DFT results

At the MACE-MPA-0 (machine-learned potential) level, zircon DyO4V shows a lowest Γ-point phonon frequency excluding acoustic modes (imaginary reported as negative) of 105.8 1/cm.
At the r²SCAN + SOC level, conduction electrons in orthorhombic LiO4PZn in Pna21, No. 33 shows a peak thermoelectric power factor per relaxation time at 300 K of 3.0 ×10¹⁰ W/(m K² s), a peak thermoelectric power factor per relaxation time at 600 K of 8.5 ×10¹⁰ W/(m K² s) and a peak thermoelectric power factor per relaxation time at 900 K of 16 ×10¹⁰ W/(m K² s).
According to hybrid DFT (HSE06), tetragonal Zr-Ni-Al compound ZrNi6Al in P4/mmm, No. 123 (at 8 GPa) has a DOS within ~0.2 eV of E_F of 0.433 states/eV per atom.
At the r²SCAN+rVV10 level, tetragonal Ag2AuSe4Si in I-42m, No. 121 shows a partial DOS of Ag 4d states at E_F per eV and Ag atom of 0.44, a partial DOS of Au 5d states at E_F per eV and Au atom of 0.90, a partial DOS of Si 3p states at E_F per eV and Si atom of 0.053 and a partial DOS of Se 4p states at E_F per eV and Se atom of 1.13.